Calculated properties

BaMg2Au in R3m
functional: DFT (r2SCAN)
resistivity times mean free path, ρλ (in the basal plane): 14.50 10⁻¹⁶ Ω m²
resistivity times mean free path, ρλ (along c): 24.61 10⁻¹⁶ Ω m²

La₄Y₅ in I4/mmm
functional: DFT (r2SCAN)
plasma frequency: 2.38 eV
rms Fermi velocity: 2.90 ×10⁵ m/s
resistivity times mean free path: 27.3 ×10⁻¹⁶ Ω m²
lowest plasma frequency: 2.06 eV
highest plasma frequency: 2.92 eV
resistivity times mean free path along best axis: 18.0 ×10⁻¹⁶ Ω m²

Fr₂MnTe₂ in Ibam
functional: r2SCAN+rVV10
sizes of spin moments (with spin-orbit coupling, Mn): 4.33 μB

ZrTa₂C in Cmmm, +2% biaxial strain in the (001) plane
functional: DFT (PBEsol)
lowest optical phonon at the zone centre (negative if imaginary): 112.7 cm⁻¹

α-quartz silicon dioxide, Mg_{Si}-N_{O} associate
functional: hybrid DFT (HSE06)
remark: Mg_Si–N_O(-3) may not be converged; Mg_Si–N_O can rearrange into a lower defect; shallow levels aren't counted
lowest stable charge: -3 e

Cd2ZnPuO6 in R3
functional: r2SCAN shifted to the HSE06 gap
refractive index at 589 nm (across c): 2.40
refractive index at 589 nm (along c): 2.31

TlLa₁₆Ir₁₅O₄₈ in P1̄
functional: r2SCANh
remark: with spin-orbit coupling
energy above competing phases: 52 meV/atom

CaAgTi(PO₄)₃ in R3c
functional: DFT (r2SCAN)
magnetic moment: 0.00 μB/atom

Ba2FeO4 in P21/c
functional: r2SCAN+U
shear modulus: 30.4 GPa
Young's modulus: 79.0 GPa
Poisson ratio: 0.30
density: 5.51 g/cm³
hydrostatic bulk modulus: 63.6 GPa
universal anisotropy index: 0.49

NiPdSi in P6̄2m
functional: DFT (r2SCAN)
width of hyperbolic range: 0.00 eV
mean interband ε2 from 800 to 2500 nm: 29

beta-C2S in P2₁/c, F_{O} defect, site 4e at 0.28 0.51 0.06, in the growth that favours it most
functional: r2SCAN with HSE06 band edges
formation energy with Fermi level in mid gap: 0.41 eV

RhPtZn₄Ge₂ in P6̄m2
functional: DFT (r2SCAN)
elastic constant (C11): 226 GPa
elastic constant (C12): 159 GPa
elastic constant (C13): 52.2 GPa
elastic constant (C33): 238 GPa
elastic constant (C44): 33.5 GPa